Task: estimate the HSE06 result for Ba$_{3}$NiRuSbO$_{9}$ (space group P$\bar{3}$m1, No. 164).
Answer: calculated band gap 2.6 eV